Calculated properties

[LDA] B2 MgLa (Pm-3m), +2% uniaxial strain along [001]: lowest optical phonon at the zone centre (negative if imaginary) = 206.5 cm⁻¹